orthorhombic BaZnF4(010)/orthorhombic ScAlN2(010) [wurtzite (10-10)]
functional: r2SCAN+rVV10
interfacial work of separation: 1.05 J/m2
shortest nearest-neighbor distance across the interface: 2.27 Å
interface dipole barrier: -0.175 eV

tetragonal MgF2(100)/cubic BaSe(100)
functional: r2SCAN+rVV10
interfacial work of separation: 0.625 J/m2
shortest nearest-neighbor distance across the interface: 2.53 Å
interface dipole barrier: 1.55 eV

I4/mmm In(110) on Fm-3m PrH2(111), fit 2
functional: r2SCAN+rVV10
interfacial work of separation: 1.37 J/m2
shortest nearest-neighbor distance across the interface: 3.09 Å
work function of In minus that of PrH2: 1.27 eV

Pm-3m BaNbO3(100) on Pm-3m ErMg(100)
functional: r2SCAN+rVV10
interfacial work of separation: 2.56 J/m2
shortest nearest-neighbor distance across the interface: 2.22 Å
work function of BaNbO3 minus that of ErMg: -0.43 eV